Simulation summary

Calculations on Ni2AgSi4 (#166) with DFT-r2SCAN (remark: metallic, and in good metals electrons carry most of the heat) yield a bulk over shear modulus of 2.32, a longitudinal sound speed of 6.21 km/s, a transverse sound speed of 3.25 km/s, a mean sound speed of 3.63 km/s, a Debye temperature of 447 K and a minimum lattice thermal conductivity of 1.2 W/(m K).
Calculations on SrV2O6 (#162) with DFT-r2SCAN yield a bulk over shear modulus of 3.40, a longitudinal sound speed of 6.08 km/s, a transverse sound speed of 2.79 km/s, a mean sound speed of 3.15 km/s, a Debye temperature of 402 K and a minimum lattice thermal conductivity of 1.2 W/(m K).
With DFT-r2SCAN, we obtain for Hf3CuAu2Al3 (P-62m) (remark: metallic, and in good metals electrons carry most of the heat) a bulk over shear modulus of 2.01, a longitudinal sound speed of 4.69 km/s, a transverse sound speed of 2.56 km/s, a mean sound speed of 2.86 km/s, a Debye temperature of 328 K and a minimum lattice thermal conductivity of 0.81 W/(m K).
Calculations on Ti5As2S (#55) with DFT-r2SCAN (remark: metallic, and in good metals electrons carry most of the heat) yield a bulk over shear modulus of 2.09, a longitudinal sound speed of 6.53 km/s, a transverse sound speed of 3.53 km/s, a mean sound speed of 3.94 km/s, a Debye temperature of 469 K and a minimum lattice thermal conductivity of 1.2 W/(m K).
Calculations on Gd2OSe2 (#62) with DFT-r2SCAN yield a bulk over shear modulus of 2.25, a longitudinal sound speed of 3.97 km/s, a transverse sound speed of 2.10 km/s, a mean sound speed of 2.34 km/s, a Debye temperature of 247 K and a minimum lattice thermal conductivity of 0.57 W/(m K).
Calculations on monoclinic AlNbO4 (C2/m) with DFT-r2SCAN yield a bulk over shear modulus of 2.34, a longitudinal sound speed of 8.36 km/s, a transverse sound speed of 4.36 km/s, a mean sound speed of 4.88 km/s, a Debye temperature of 639 K and a minimum lattice thermal conductivity of 1.8 W/(m K).
With DFT-r2SCAN, we obtain for Y5GeSe4 (#87) (remark: metallic, and in good metals electrons carry most of the heat) a bulk over shear modulus of 1.67, a longitudinal sound speed of 5.00 km/s, a transverse sound speed of 2.88 km/s, a mean sound speed of 3.20 km/s, a Debye temperature of 329 K and a minimum lattice thermal conductivity of 0.71 W/(m K).
With r2SCAN+rVV10, we obtain for Mn2PS6 (#162) a bulk over shear modulus of 1.41, a longitudinal sound speed of 4.98 km/s, a transverse sound speed of 3.01 km/s, a mean sound speed of 3.32 km/s, a Debye temperature of 378 K and a minimum lattice thermal conductivity of 0.89 W/(m K).
With DFT-r2SCAN, we obtain for Sc3Zr2In4 (C2/m) (remark: metallic, and in good metals electrons carry most of the heat) a bulk over shear modulus of 2.39, a longitudinal sound speed of 4.45 km/s, a transverse sound speed of 2.31 km/s, a mean sound speed of 2.58 km/s, a Debye temperature of 272 K and a minimum lattice thermal conductivity of 0.63 W/(m K).
With DFT-r2SCAN, we obtain for Sc3CSe2 (#12) (remark: metallic, and in good metals electrons carry most of the heat) a bulk over shear modulus of 1.42, a longitudinal sound speed of 6.58 km/s, a transverse sound speed of 3.97 km/s, a mean sound speed of 4.38 km/s, a Debye temperature of 501 K and a minimum lattice thermal conductivity of 1.2 W/(m K).
Calculations on CaRu6As4 (#187) with DFT-r2SCAN (remark: metallic, and in good metals electrons carry most of the heat) yield a bulk over shear modulus of 2.15, a longitudinal sound speed of 5.98 km/s, a transverse sound speed of 3.20 km/s, a mean sound speed of 3.58 km/s, a Debye temperature of 429 K and a minimum lattice thermal conductivity of 1.1 W/(m K).
With DFT-r2SCAN, we obtain for BaZr3N4 (#194) (remark: metallic, and in good metals electrons carry most of the heat) a bulk over shear modulus of 1.54, a longitudinal sound speed of 7.12 km/s, a transverse sound speed of 4.20 km/s, a mean sound speed of 4.66 km/s, a Debye temperature of 578 K and a minimum lattice thermal conductivity of 1.5 W/(m K).